{"formula": "orthorhombic ScNiGa2", "sg": "Cmcm", "xc": "r2SCAN", "unit-cell volume [Å³]": 244.7, "number of formula units Z": 4}
{"formula": "triclinic C9H15N5O3", "sg": "P-1", "xc": "r²SCAN+rVV10", "unit cell volume (64 atoms) [Å³]": 506.9}
{"formula": "TiNb2", "sg": "Cmcm", "xc": "r2SCAN", "volume of the unit cell [Å³]": 211.8, "number of atoms in the cell": 12, "volume per atom [Å³]": 17.65}
{"formula": "inverse Heusler Mn2CoSi", "xc": "MACE-MPA-0 (machine-learned potential)", "unit cell volume [Å³]": 173.5, "number of atoms in the cell": 16, "volume per atom [Å³]": 10.84}
{"formula": "α-Ni2SiO4", "xc": "r²SCAN+U", "cell volume V [Å³]": 284.2, "number of formula units Z": 4}
{"formula": "orthorhombic SiN", "sg": "Pnnm", "xc": "PBEsol", "cell volume V [Å³]": 100.5, "number of atoms in the cell": 8}
{"formula": "hexagonal-diamond Ge", "sg": "P63/mmc", "xc": "GFN1-xTB (tight binding)", "volume of the conventional unit cell [Å³]": 97.41, "number of atoms in the cell": 4}
{"formula": "tetragonal TbRh2Ge2", "sg": "I4/mmm", "xc": "r2SCAN", "unit cell volume [Å³]": 174.0, "number of atoms in the cell": 10, "volume per atom [Å³]": 17.40}